PBEsol gives cotunnite-type PbBr2 in Pnma a cell volume V (12 atoms) of 357.5 Å³. PBE+rVV10L gives monoclinic hafnium titanate (HfTiO4) in Pc a cell volume V (12 atoms) of 131.0 Å³ and a volume per atom of 10.92 Å³. r²SCAN+D3(BJ) predicts that triclinic AuSeBr in P-1 has a cell volume V (6 atoms) of 165.2 Å³. MACE-MPA-0 (machine-learned potential) predicts that monoclinic InGaAl6N8 in C2/m has a cell volume V (32 atoms) of 296.2 Å³. PBEsol gives orthorhombic MnFe2Pb3 in Cmmm a cell volume V (Z = 2) of 230.2 Å³. SevenNet-l3i5 (machine-learned potential) gives orthorhombic MnNi3Se2S2 in Cmm2 a cell volume V (16 atoms) of 282.2 Å³ and a volume per atom of 17.64 Å³. PBE+D3(BJ) gives orthorhombic antimony telluride (Sb2Te3) in Pnma a cell volume V (Z = 4) of 633.0 Å³. PBEsol predicts that orthorhombic Sr2Rh2Sn in Immm has a cell volume V (Z = 2) of 237.9 Å³. r2SCAN gives monoclinic Sr3EuN2Cl2 in Cm a cell volume V of 361.0 Å³ and a number of formula units Z of 2. r2SCAN predicts that trigonal Ni3Al2Sn in P-3m1 has a cell volume V of 77.75 Å³ and a number of formula units Z of 1. PBEsol predicts that Tl2Ni2VS4 in C222 has a cell volume V (Z = 2) of 353.2 Å³. PBEsol gives cubic Nb2FeMn in Fm-3m a cell volume V of 222.1 Å³, a number of formula units Z of 4 and a volume per atom of 13.88 Å³. LDA predicts that LiAg2Ge in Fm-3m has a cell volume V of 243.6 Å³, a number of formula units Z of 4 and a volume per atom of 15.23 Å³. r2SCAN gives orthorhombic TaMoRuPt in Ama2 a cell volume V (Z = 4) of 249.5 Å³. r2SCAN gives tetragonal Sr2MnSbO6 in I4/mmm a cell volume V of 497.2 Å³ and a number of atoms in the cell of 40. r²SCAN+rVV10 predicts that AgBiSnSe3 in P21/m has a cell volume V (12 atoms) of 313.9 Å³ and a volume per atom of 26.16 Å³.